Q: What does DFT-PBEsol give for AgTaP2 (R-3m)?
A: The cell volume (hexagonal axes) is 198.2 Å³ and the number of formula units Z is 3.

Task: estimate the DFT-PBEsol result for Zr3Ge2C2 (R-3m).
Answer: conventional cell volume (hexagonal axes) 333.9 Å³ and number of formula units Z 3

Q: What does DFT (r2SCAN) give for FeCo2Ir2ZnGa2 (P-4m2)?
A: The cell volume V (Z = 1) is 102.4 Å³.

Q: What does HISS give for VPd2Au (R-3m)?
A: The cell volume V (hexagonal axes, Z = 3) is 179.4 Å³.

Task: estimate the DFT-PBEsol result for Sc3Zn2In (P4/mmm).
Answer: cell volume 115.0 Å³, number of atoms in the cell 6 and volume per atom 19.17 Å³

Q: What does DFT (r2SCAN) give for SrCaCuGa (R3m)?
A: The volume of the unit cell (hexagonal axes, Z = 3) is 370.1 Å³.

Q: What does rVV10 give for Li4H16As3PC4O12 (P1) (remark: doubtful: the cell isn't fully relaxed)?
A: The unit-cell volume (Z = 1) is 417.8 Å³.

Q: What does r2SCAN+rVV10 give for Ba2Sc2Bi2P (I4/mmm)?
A: The conventional cell volume (14 atoms) is 447.3 Å³ and the volume per atom is 31.95 Å³.